First-principles data

| Crystal | Symmetry | Functional | Result |
|---|---|---|---|
| VMoPd3 | C2/m | r2SCAN | cell volume (Z = 4) 295.6 Å³; volume per atom 14.78 Å³ |
| gallium aluminum arsenide (Ga$_{7}$AlAs$_{8}$) | P-4m2 | MACE-MPA-0 (machine-learned potential) | cell volume 377.6 Å³; number of formula units Z 1 |
| LiLaPtSn | P63mc | PBE | cell volume V (Z = 2) 179.8 Å³ |
| Dy2BiFeO7 | Imma | r2SCAN+U | unit cell volume (Z = 4) 560.1 Å³ |
| AgGaSSe | Pc | PBEsol | volume of the unit cell 361.3 Å³; number of atoms in the cell 16 |
| magnesium chromium oxide (MgCrO$_{3}$) | R-3 | r2SCAN | volume of the conventional unit cell (hexagonal axes, Z = 6) 293.1 Å³; volume per atom 9.771 Å³ |
| scheelite-type BaWO4 | I41/a | AM05 | unit-cell volume 403.0 Å³; number of formula units Z 4; volume per atom 16.79 Å³ |
| CsCl-type AuEr | - | HSEsol | cell volume (Z = 1) 43.42 Å³; volume per atom 21.71 Å³ |